DFT results

Calculations on Ta4ZnB (No. 124) with r2SCAN meta-GGA yield a n(Ta 5d) per atom summed over filled states of 4.1, a centre of gravity of the occupied Ta 5d states with respect to the Fermi energy of -2.19 eV, a n(Zn 3d) per atom summed over filled states of 9.9, a centre of gravity of the occupied Zn 3d states with respect to the Fermi energy of -7.31 eV, a n(B 2p) per atom summed over filled states of 2.6 and a centre of gravity of the occupied B 2p states with respect to the Fermi energy of -3.53 eV. With r2SCAN meta-GGA, we obtain for Co5RhIr4 (No. 2) a rigidity modulus of 143 GPa, a Young's modulus of elasticity of 361 GPa, a Poisson coefficient of 0.26, a mass density of 15.3 g cm⁻³, a modulus of hydrostatic compression of 252 GPa and a universal elastic anisotropy index of 0.81.